NaMgBN₂ in I4̄m2, tetragonal was studied in r2SCAN, where its frequency of the lowest Γ-point optical mode (negative values denote imaginary frequencies) equals 173.5 cm⁻¹, its direction-averaged optical dielectric constant equals 2.911, its directionally averaged long-wavelength refractive index equals 1.706 and its ne − no equals 0.203.